1. Ga$_{6}$B (#28): r2SCAN net magnetic moment 0.00 μB per formula unit
2. GaGeSiP (R3m): r2SCAN magnetic moment 0.00 μB/formula unit
3. LiBaAl$_{3}$N$_{4}$ (#84): r2SCAN total spin moment 0.00 μB per formula unit
4. CuTaS3 (Pnma): r2SCAN total magnetic moment per formula unit 0.00 μB
5. Pb$_{2}$Sb$_{2}$Te$_{5}$ (#164): r2SCAN+rVV10 magnetic moment 0.00 μB/formula unit
6. Mg$_{2}$P$_{2}$Se$_{6}$ (#12): r2SCAN+rVV10 magnetic moment per formula unit 0.00 μB
7. TlCr3S5 (C2/m): r2SCAN total magnetic moment 0.00 μB per formula unit
8. Mn$_{5}$AlSi$_{4}$ (#123): OFR2 (remark: another spin order may be lower) total magnetic moment per formula unit 5.99 μB
9. FeGa$_{2}$Al (#63): r2SCAN net magnetic moment 0.99 μB per formula unit
10. Zr$_{3}$SnO$_{8}$ (#1): HSE06 total spin moment 0.00 μB/formula unit
11. Sc2TaC2H2 (R-3m): r2SCAN total magnetization per formula unit 0.00 Bohr magnetons
12. YCd$_{2}$Sn (#123): r2SCAN magnetic moment 0.00 μB per formula unit